Crystal	Theory	Remark	VBM of the film relative to the substrate [eV]	CBM of the film relative to the substrate [eV]	lab value
C2/m Ga2O3(100) on F-43m InP(100)	r²SCAN+rVV10 with HSE06 band edges	-	-3.11	-0.327	-
Cmcm CaSO4(001) covered by 4H SiC(10-10)	r²SCAN+rVV10 with HSE06 band edges	-	3.23	-1.84	-
R-3m RbHoSe2(10-11) on P21/m TiS3(001)	r²SCAN+rVV10 with HSE06 band edges	4f levels left out	0.42	1.90	-
R-3m MgCN2(01-12) covered by Fm-3m Cs2PtCl6(100)	r²SCAN+rVV10 with HSE06 band edges	-	-0.37	-2.24	-
F-43m ZnS(110) on Ibam Ba2ZnBi2(011)	r²SCAN+rVV10 with HSE06 band edges	-	-3.17	0.20	-
P63mc GaN(11-20) covered by Fm-3m CaO(100)	r²SCAN+rVV10 with dielectric-dependent hybrid r²SCAN band edges	this method missed its lab check	-1.24	1.78	the interface of GaN with CaO: valence band offset 1 eV (GaN's edge is the higher, film, XPS), conduction band offset 2.5 eV (CaO's edge is the higher, film, XPS)
P63/m PrBr3(11-20) covered by P42/mnm GeO2(100)	r²SCAN+rVV10 with HSE06 band edges	4f levels left out	-1.82	-2.38	-
Fm-3m CaF2(111) covered by P21/c LaVO4(010)	r²SCAN+rVV10 with HSE06 band edges	-	1.65	-2.72	-
P42/mnm MgF2(100) on P-4m2 InGaP2(001) [zincblende (100)]	r²SCAN+rVV10 with HSE06 band edges	-	-6.90	0.953	-
F-43m AlAs(100) covered by Fm-3m SrS(100)	r²SCAN+rVV10 with HSE06 band edges	-	-1.68	-0.24	-
Fm-3m PbTe(110) covered by I-42d CuInSe2(110)	r²SCAN+rVV10 with HSE06 band edges	-	0.129	0.486	-
Fm-3m LiI(110) covered by C2/c LiTa3O8(110)	r²SCAN+rVV10 with HSE06 band edges	-	-2.27	-2.33	-
F-43m InP(110) covered by I4/mmm Dy2O2Te(103)	r²SCAN+rVV10 with HSE06 band edges	4f levels left out	0.190	0.475	-
Fm-3m CsF(110) covered by P2/c InNbO4(110)	r²SCAN+rVV10 with HSE06 band edges	-	0.79	-1.69	-
P42/mnm SnO2(100) on Pnma YScO3(001)	r²SCAN+rVV10 with HSE06 band edges	-	0.14	-3.31	-
I-42d CuAlS2(110) covered by R3m GeTe(11-20)	r²SCAN+rVV10 with HSE06 band edges	-	1.05	-1.38	-